We ran r²SCAN on a (100)-oriented film of Y2Pd2In (ca. 8 Å thick, outermost palladium exchanged for copper) and found that its theoretical energy gap is 0.00 eV.

We ran r²SCAN on SiSe2 (Ibam) and found that its wavenumber of the lowest-lying optical phonon at the Brillouin zone centre (negative if imaginary) is -31.74 cm^-1.

When C2H5N3O3 (Cc, monoclinic) is calculated with HSE06+BSE, the Eb^exc of the direct-exciton ground state is 2.511 eV and the energy of the first bright exciton is 3.715 eV.

We ran PBEsol+DMFT on Co6PtNi (C2/m) (-1.2% uniaxial strain along [100]) and found that its largest persistent d-electron local moment in the paramagnet is 0.894 μB, its max. instantaneous d moment is 1.654 μB and its quasiparticle mass enhancement factor m*/mb is 2.341.

When NiPo (P63/mmc) is calculated with r²SCAN, the 400–700 nm absorption cross section per volume of a sphere in water in the small-particle limit is 21 μm²/μm³ and the 700–1350 nm absorption cross section per volume of a sphere in water in the small-particle limit is 4.1 μm²/μm³.

When Li3MnRhO6 (C2) is calculated with r2SCAN+U, the effective density of states at the valence band edge at room temperature is 3.8e+20 cm^-3, the separation of the two highest valence bands in the VBM spin channel is 0.82 eV and the depth of the opposite-spin valence-band top below the VBM is 0.36 eV.

When Ba2SrGa2O6 (C2/m, monoclinic) is calculated with SevenNet-0 (machine-learned potential), the wavenumber of the lowest-lying optical phonon at the Brillouin zone centre (negative if imaginary) is -54.84 cm^-1.

We ran AM05 on CaGeIn4Se8 (R3m) (on the lattice of CaGeIn4S8) (remark: doubtful: a control may not isolate what it is meant to, or may not be quite as described) and found that its DOS within ~0.4 eV of EF is 0.157 states/eV per atom.